{"formula": "Cu3ZnCr8Se16", "sg": "R3m", "case": "at 600 K", "xc": "r²SCAN", "median free path (heat carriers) [nm]": 44, "median speed (heat carriers) [km/s]": 2.3, "median lifetime (heat carriers) [ps]": 15}
{"formula": "SrLaFeSnO6", "sg": "Pc", "case": "at 300 K", "xc": "r2SCAN+U", "median free path (heat carriers) [nm]": 74, "median speed (heat carriers) [km/s]": 3.2, "median lifetime (heat carriers) [ps]": 14}
{"formula": "Pt₂SnS₆", "sg": "C2/m, no. 12", "case": "at a temperature of 600 K", "xc": "r2SCAN+rVV10", "median free path (heat carriers) [nm]": 64, "median speed (heat carriers) [km/s]": 3.0, "median lifetime (heat carriers) [ps]": 19}
{"formula": "InGa3N4", "sg": "P3m1", "case": "at 600 K", "xc": "r²SCAN", "median free path (heat carriers) [nm]": 67, "median speed (heat carriers) [km/s]": 3.3, "median lifetime (heat carriers) [ps]": 18}